{"compound": "titanium disulfide", "space_group": "P-3m1", "system": "freestanding sheet, 1-layer", "method": "PBE+D3(BJ)", "energy of cleavage [J/m²]": 0.53}
{"compound": "HfSeTe", "space_group": "P3m1", "system": "freestanding sheet, 3-layer", "method": "PBE+D3(BJ)", "energy of cleavage [J/m²]": 0.48}
{"compound": "AlCl3", "space_group": "C2/m", "system": "sheet, 2 layers", "method": "PET-OMat-S+D3(BJ) (machine-learned potential)", "energy of cleavage [J/m²]": 0.19}
{"compound": "1T-TaS2", "space_group": "P-3m1", "system": "sheet, 1 layer", "method": "optB88-vdW", "energy of cleavage [J/m²]": 0.49}
{"compound": "PdTa2Se5", "space_group": "Cmcm", "system": "sheet, 2 layers", "method": "PBE+D3(BJ)", "energy of cleavage [J/m²]": 0.53}
{"compound": "SnGeSe2", "space_group": "Pmc2_1", "system": "freestanding sheet, 2-layer", "method": "rev-vdW-DF2", "energy of cleavage [J/m²]": 0.52}
{"compound": "α-germanium selenide", "system": "freestanding sheet, 2-layer", "method": "rev-vdW-DF2", "energy of cleavage [J/m²]": 0.48}
{"compound": "W2Se3S", "space_group": "Cm", "system": "freestanding sheet, 2-layer", "method": "PBE+D3(BJ)", "energy of cleavage [J/m²]": 0.59}